{"formula": "VFePt2", "sg": "P4/mmm", "xc": "r2SCAN", "total magnetic moment per formula unit [μB]": 0.00}
{"formula": "MnCoGe", "sg": "Pnma", "xc": "PBEsol", "total magnetic moment per formula unit [μB]": 3.6}